{"formula": "BaRh2Ge2", "sg": "I4/mmm", "xc": "DFT-r2SCAN", "remark": "without LO-TO splitting", "ω_max(Γ) [cm⁻¹]": 263}